Calculations on Pb2AlTaO6 (Fm-3m) (-2% biaxial strain in the (001) plane) with OFR2 yield a mean atomic volume of 11.8 Å^3/atom. Calculations on a-Al24.8Mg6.9B5.7Si3.3O59.3 with r2SCAN+rVV10 (remark: a learned potential made the glass; this method failed its lab check; its conductivities tend to be low) yield a 600 K thermal conductivity by the Allen-Feldman (AF) method of 1.49 W/m·K. Calculations on AgLi$_{2}$Pb (F-43m) with r²SCAN yield a bulk modulus B of 45 GPa. With r²SCAN, we obtain for K2Zn3ScF12 (R-3m) a plasma frequency ω$_{p}$ of 1.30 eV, an rms band velocity at the Fermi level of 2.19 ×10⁵ m/s, a resistivity–mean free path product (ρλ) of 64.6 ×10⁻¹⁶ Ω m², a smallest intraband plasma frequency of 0.10 eV, an ω$_{p}$,max of 1.59 eV and a ρ$_{0λ}$ along the best axis of 43.2 ×10⁻¹⁶ Ω m².